First-principles data

- GaCo3Sc2 (R-3m, #166), point defect H(i): r2SCAN meta-GGA binding energy of one added H atom 0.13 eV, volume that one added H atom takes up 1.9 Å³, change of the cell's net moment with one H atom added -0.27 μB, net moment lost on adding one H atom 0.27 μB
- Al8Th3La (P6/mmm, #191), point defect H(i): r2SCAN meta-GGA binding energy of one added H atom 0.43 eV, volume that one added H atom takes up -1.3 Å³, change of the cell's net moment with one H atom added 0.00 μB